| crystal | symmetry | case | theory | longest distance from Se to its first shell of neighbours [Å] | change in volume [%] |
|---|---|---|---|---|---|
| arsenic triselenide | C2/m | at a pressure of 1.5 GPa | HSE06+D3 | 2.801 | -5.931 |
| C₈H₂₀Cl₄Se₂Sn | P2₁/c | at a pressure of 1 GPa | r2SCAN+D3(BJ) | 1.969 | -6.630 |